- TiSi (Cmcm): r²SCAN Re(ε) at 633 nm 1.4, optical dielectric constant (imaginary part, 633 nm) 17
- K2PuCl5 (Pnma): r2SCAN+U net magnetization 0.26 T
- MgMn2AsO4 (C2/c): HSE06 theoretical smallest direct band-gap energy Eg,dir 0.12 eV
- Cs3Ce3ThTe8 (R-3m): r2SCAN+rVV10 average Bader volume of Cs 41.0 Å^3, average Bader volume of Ce 23.1 Å^3, average Bader volume of Th 24.3 Å^3, average Bader volume of Te 51.9 Å^3
- MoSb2O6 (C2/m): r2SCAN+rVV10 mass density 5.96 g cm⁻³, energy above the lowest-energy combination of other phases 116 meV atom⁻¹, atomisation energy per atom 4.81 eV atom⁻¹
- LaY3O6 (Ia-3), at 300 K: r²SCAN median mean free path of heat carriers 87 nm, median phonon group velocity (heat-carrying modes) 2.9 km s⁻¹, median heat-carrier lifetime 26 ps
- YFe2In (Pmma): r²SCAN 5p-projected electron count per In site in the occupied bands 2.5, occupied In 5p band center relative to the Fermi level -2.48 eV
- CaPdSn2 (Cmcm): r²SCAN magnetic moment 0.00 μB/atom
- Bi2O3 (P-3m1): HSE06 mass density 10.18 g cm⁻³, ⟨dNN⟩ 2.360 angstrom, unit-cell parameter a 3.851 angstrom, c 5.922 angstrom, mean nearest-neighbour (NN) distance of bismuth for a coordination number of 7 2.468 angstrom [measured: Bi2O3 (α (bismite), P21/c): density 9.371 g/cm³ (X-ray)]
- CaO2 (I4/mmm): HSE06 theoretical direct gap Eg,dir 5.049 eV
- LaYCo2Sn2C (Cm): r²SCAN worst-axis resistivity scaling figure of merit ρ0 × λ 25.7 ×10⁻¹⁶ Ω m²
- AlVO4 (P-1), Cr_V defect, site 2i at 0.48 0.2 0.38: r2SCAN with HSE06 band edges N_unpaired (q = +1) 0.00, N_unpaired (q = 0) 1, N_unpaired (q = -1) 2
- BeZn4Se4Te (Cm): r²SCAN lowest zone-centre optic mode frequency (negative when imaginary) 53.86 1/cm, average high-frequency dielectric constant 6.587, n_avg (long-wavelength limit, mean over directions) 2.567
- SrBeI4 (P2_1/m): r2SCAN+rVV10 5p-projected electron count per I site in the occupied bands 5.4, occupied I 5p band center relative to the valence band maximum -1.55 eV
- GdTiO3 (P63/mmc): r²SCAN enthalpy of formation -3.43 eV atom⁻¹
- In3WO6 (R-3): r²SCAN enthalpy of formation -1.77 eV atom⁻¹
- TaTi2Nb3Pt2 (C2): PBEsol reflectance at 589 nm 69.09 %, RI at 589 nm 3.582, imaginary part of the refractive index at 589 nm 5.035, RI at 193 nm 1.396, imaginary part of the refractive index at 193 nm 2.703
- LaCo2Ru (R-3m): r²SCAN average partial charge on lanthanum by Bader partitioning 1.49 e, average partial charge on cobalt by Bader partitioning -0.33 e, average partial charge on ruthenium by Bader partitioning -0.82 e
- C8H6Br2Cl2CuN4 (P2_1/c): r2SCAN+rVV10 enthalpy of formation -0.06 eV atom⁻¹
- BaMg2Sb2 (Pnma): r2SCAN+rVV10 minimum magnesium–antimony bond distance d_min 2.79 angstrom, minimum barium–antimony bond distance d_min 3.57 angstrom
- Ca3Au4Ge4 (Immm): r²SCAN average partial charge on calcium by Bader partitioning 1.46 e, average partial charge on gold by Bader partitioning -0.89 e, average partial charge on germanium by Bader partitioning -0.20 e
- AlSbO3S (R-3): r2SCAN+rVV10 magnetic moment 0.00 μB/atom
- CuCdPdO4 (Imma): r2SCAN shifted to the HSE06 gap theoretical E_onset − Eg 0.64 eV, direct-transition absorption onset at α = 10 × 10⁴ cm⁻¹ 2.93 eV, 589 nm absorption coefficient due to k-conserving transitions 0.00 per μm, η_max of an ideal 0.5 μm thick solar cell (direct transitions only) 9.2 %
- cotunnite-type CaH2 (Pnma), In_Ca defect: r2SCAN with HSE06 band edges (remark: further charges may be stable) zero-phonon energy for hole capture at a centre of charge -1 2.33 eV, reorganisation energy λ for hole capture by a centre of charge -1 0.79 eV, average phonon energy for hole capture in charge state -1 104 meV, lower-bound estimate of the Huang–Rhys parameter S for hole trapping in charge state -1 7.6, classical hole capture barrier from the configuration coordinate diagram (initial charge -1) 0.75 eV, peak photon energy emitted if hole capture by the -1 charge state is radiative 1.54 eV